First-principles data

| Compound | Space group | Functional | Remark | Net moment per formula unit [μB] |
|---|---|---|---|---|
| SrLa2O4 | Cmce | HSE06 | - | 0.00 |
| rhombohedral Y2Mn3Si | R-3m, #166 | r2SCAN | - | 0.00 |
| rhombohedral KBiF6 | R-3, #148 | HSE06 | - | 0.00 |
| Li4CdGe2Te3S4 | C2 | r2SCAN+rVV10 | - | 0.00 |
| orthorhombic Fe3Rh2PdNi6 | Pmm2, #25 | TM | another spin order may be lower | 14.68 |
| NiPSe3 | R-3 | HSE06+D3 | not the ground state | 2.0 |
| triclinic Mg14Rh6IrCu21 | P-1, #2 | r2SCAN | - | 0.00 |
| monoclinic TaMnAu6 | C2/m, #12 | HSEsol | another spin order may be lower | 4.69 |
| CrVBr6 | Fdd2 | r2SCAN+U | - | 5.00 |
| Zr5Te2 | I4/mmm | rev-vdW-DF2 | - | 0.00 |
| triclinic Fe4CoNi7 | P-1, #2 | r2SCAN | - | 18.46 |
| hexagonal Pt2B | P63/mmc, #194 | revPBE+D3 | - | 0.00 |
| tetragonal Fe5Ge2B | I4/mcm, #140 | r2SCAN | the magnetic order is undecided | 11.15 |
| cubic Tb4As3 | I-43d, #220 | r2SCAN+rVV10 | 4f moments left out | 0.00 |
| Dy2PdGeO6 | P-1 | r2SCAN | 4f moments left out | 0.00 |
| hexagonal Ti3AlB3Sb | P-6m2, #187 | r2SCAN | - | 0.00 |
| Sr16SnSi7O32 | P1 | r2SCAN0 | - | 0.00 |
| tetragonal Al2S3 | I41/amd, #141 | r2SCANh | - | 0.00 |
| hexagonal VCrRh2B2 | P-62m, #189 | PBE | - | 0.00 |
| monoclinic IrPtSnSiSb | P21/c, #14 | r2SCAN+rVV10 | - | 0.00 |
| orthorhombic K2CuO3 | Cmcm, #63 | r2SCAN | - | 0.00 |
| VCr3 | Fm-3m | OFR2 | - | 0.00 |
| orthorhombic Sc2CuSb | Amm2, #38 | r2SCAN | - | 0.69 |
| monoclinic ZrVSe4 | Pc, #7 | HSE06 | another spin order may be lower | 1.01 |